## dysprosium scandium sulfide Dy3Sc2S7 (space group C2/m, no. 12)
r2SCAN results
volume of the conventional unit cell: 508.1 Å³
number of atoms in the cell: 24
volume per atom: 21.17 Å³

## In2NP (space group R3m, no. 160)
LDA results
volume of the conventional unit cell (hexagonal axes, 12 atoms): 237.5 Å³
volume per atom: 19.79 Å³

## CuPt-ordered GaAlAs2
PET-OMat-S+D3(BJ) (machine-learned potential) results
volume of the conventional unit cell (hexagonal axes): 274.3 Å³
number of formula units Z: 3

## Ta-Nb-W-Al compound Ta2NbW3Al2 (space group C2, no. 5)
r2SCAN results
volume of the conventional unit cell: 261.4 Å³
number of atoms in the cell: 16
volume per atom: 16.34 Å³